First-principles data

According to r2SCAN, N on O's site next to S on O's site in α-quartz SiO2 in P3221 (remark: the host may rearrange around N_O–S_O(+3); N_O–S_O(+3) may not be converged; the host may rearrange around N_O–S_O(+2)) has a (2+/3+) charge transition level above the VBM of -0.64 eV.
According to r2SCAN, La2(CN2)NCl in Cmmm has an electronic dielectric constant of 4.73, an ionic part of the relative permittivity of 11.6, a refractive index n of 2.17, a birefringence magnitude of 0.096, a normal-incidence reflectivity from ε_∞ of 0.137 and an α_el of 16.9 Å³ per formula unit.